Crystal	Symmetry	Theory	Result
MnPt2W	P4/mmm, #123	r2SCAN	W 5d projected DOS at the Fermi level (states/eV per W atom) 0.91; Mn 3d projected DOS at the Fermi level (states/eV per Mn atom) 0.39; Pt 5d projected DOS at the Fermi level (states/eV per Pt atom) 0.33
Co2Sb2ScTi	Pmn21, #31	r2SCAN	Sc 3d projected DOS at the Fermi level (states/eV per Sc atom) 1.12; Ti 3d projected DOS at the Fermi level (states/eV per Ti atom) 1.11; Co 3d projected DOS at the Fermi level (states/eV per Co atom) 1.24; Sb 5s projected DOS at the Fermi level (states/eV per Sb atom) 0.010; Sb 5p projected DOS at the Fermi level (states/eV per Sb atom) 0.40